DFT results

formula & space group & theory & ħω_p (minimum over directions) [eV] & free-carrier plasma frequency along the direction where it is highest [eV] & Drude plasma frequency for E ∥ a [eV] & Drude plasma frequency for E ∥ b [eV] & ω$_{p}$ (E ∥ c) [eV] & v$_{F}$ (rms) [10⁵ m/s] \\
\hline
tetragonal Ag$_{3}$In$_{8}$Ga & P422, no. 89 & r2SCAN & 6.56 & 6.88 & 6.88 & 6.88 & 6.56 & 10.49 \\
tetragonal Os$_{2}$Be$_{2}$Al & P4/mbm, no. 127 & r2SCAN & 2.49 & 2.61 & 2.49 & 2.49 & 2.61 & 2.36 \\